First-principles data

cubic O3W, ε_[110] = -1%, uniaxial by DFT (PBEsol) => energy relative to the unstrained cell 1.042 meV/atom, uniaxial stress, positive in tension -2.306 GPa
Be2C (Fm-3m), (001)-plane biaxial strain: +1.6% by DFT (PBE) => energy relative to the unstrained cell 5.409 meV/atom, mean in-plane stress, positive in tension 8.807 GPa
PtS (P42/mmc), +1% uniaxial strain along [001], other dimensions held by SevenNet-0 (machine-learned potential) => energy relative to the unstrained cell 1.565 meV/atom, uniaxial stress, positive in tension 2.575 GPa
zinc-blende InP (F-43m), -1.5% uniaxial strain along [001] by PET-OMat-S (machine-learned potential) => energy relative to the unstrained cell 0.886 meV/atom, uniaxial stress, positive in tension -0.735 GPa
ZrOS (P213), +0.75% uniaxial strain along [111] by DFT (PBE) => energy relative to the unstrained cell 0.384 meV/atom, uniaxial stress, positive in tension 1.035 GPa
AlAs2B (R3m), (0001)-plane biaxial strain: -1.5% by DFT (PBE) => energy relative to the unstrained cell 5.002 meV/atom, mean in-plane stress, positive in tension -2.883 GPa
BeZnS2 (P3m1), +3% biaxial strain in the (0001) plane by PET-MAD-S 1.6 (machine-learned potential) => energy relative to the unstrained cell 16.31 meV/atom, mean in-plane stress, positive in tension 4.871 GPa
ordered Ge0.75Si0.25 (P3m1), (0001)-plane biaxial strain: -4.5% by PBE+D3(BJ) => energy relative to the unstrained cell 56.62 meV/atom, mean in-plane stress, positive in tension -9.727 GPa